Within DFT (r2SCAN), the HfCrSi(210) surface (Pnma) (remark: on (210), with the saddle 0.23 eV below the gas) is found to have a barrier to splitting gaseous NH3 in r2SCAN of 0.00 eV.